Simulation summary

Within DFT-PBEsol, Mg1 Pb3 S2 Se2 (R-3m) is found to have a volume of the unit cell (hexagonal axes, 24 atoms) of 598.4 Å³.

ordered CuIn0.5Al0.5SSe (P1) was studied in DFT-r2SCAN, where its unit cell volume (8 atoms) equals 170.6 Å³ and its volume per atom equals 21.32 Å³.

Within MACE-MPA-0 (machine-learned potential), LiScNb2O6 (P4/mmm) is found to have a volume of the conventional unit cell of 126.8 Å³, a number of atoms in the cell of 10 and a volume per atom of 12.68 Å³.

Within DFT-r2SCAN, Ca6 Cu22 Ga1 (Fm-3m) is found to have a unit-cell volume of 1793 Å³ and a number of formula units Z of 4.

B4 P1 Sb3 (P-43m) was studied in PET-MAD-S 1.6+D3(BJ) (machine-learned potential), where its volume of the unit cell equals 128.0 Å³ and its number of atoms in the cell equals 8.

Within DFT-PBEsol, Ga2AsN3 (R3) is found to have a volume of the unit cell (hexagonal axes) of 449.0 Å³, a number of formula units Z of 6 and a volume per atom of 12.47 Å³.

LiThAs (I4/mmm) was studied in DFT-r2SCAN, where its conventional cell volume equals 272.9 Å³, its number of formula units Z equals 4 and its volume per atom equals 22.74 Å³.

As1 F1 Sr1 Zn1 (P4/nmm) was studied in DFT-r2SCAN, where its cell volume V equals 153.2 Å³, its number of formula units Z equals 2 and its volume per atom equals 19.15 Å³.

Within r²SCAN+rVV10, O8 Pt3 Zn1 (R-3m) is found to have a unit cell volume (hexagonal axes) of 416.9 Å³, a number of formula units Z of 3 and a volume per atom of 11.58 Å³.

Al1 Hf1 O6 Ta1 (C2/m) was studied in DFT-PBE, where its unit cell volume equals 458.6 Å³, its number of formula units Z equals 4 and its volume per atom equals 12.74 Å³.

Bi1 In4 Sb3 (P-43m) was studied in DFT (LDA), where its conventional cell volume (Z = 1) equals 272.2 Å³ and its volume per atom equals 34.03 Å³.

Within SevenNet-0 (machine-learned potential), Fe2 Pd1 Pt6 (C2/m) is found to have a unit cell volume of 265.7 Å³ and a number of formula units Z of 2.